Compound  Symmetry  Theory  Result
orthorhombic LiAgIn2Sn2Se8  Imm2  r2SCAN meta-GGA  unit cell volume (Z = 2) 722.0 Å³
KNaNiH6  F-43m  DFT (PBE)  unit-cell volume 447.5 Å³; number of atoms in the cell 36; volume per atom 12.43 Å³
tetragonal thorium dicarbide  I4/mmm  r2SCAN meta-GGA  unit-cell volume 92.52 Å³; number of atoms in the cell 6; volume per atom 15.42 Å³
211 MAX phase vanadium aluminum carbide  -  vdW-DF-cx  unit cell volume 94.15 Å³; number of formula units Z 2; volume per atom 11.77 Å³
Cd4Se3S  Amm2  DFT (PBEsol)  unit cell volume 458.7 Å³; number of atoms in the cell 16
rhombohedral Sb2TeSe2  R3m  optB86b-vdW  cell volume (hexagonal axes, 15 atoms) 431.1 Å³; volume per atom 28.74 Å³
WAlB  Cmcm  r2SCAN meta-GGA  unit cell volume (12 atoms) 138.2 Å³
monoclinic Li4CuMnO4  P2/m  DFT (PBE)  volume of the conventional unit cell 98.45 Å³; number of formula units Z 1
cubic LiNbRhTl  F-43m  rSCAN  cell volume V (16 atoms) 257.5 Å³
In24IrSi23O72  C2  r2SCAN meta-GGA  unit cell volume (240 atoms) 3230 Å³
orthorhombic Au3Sb2  Ibam  r2SCAN meta-GGA  unit cell volume 450.8 Å³; number of atoms in the cell 20
ScAl(BO3)2  R-3  r2SCAN meta-GGA  volume of the unit cell (hexagonal axes) 267.3 Å³; number of formula units Z 3; volume per atom 8.910 Å³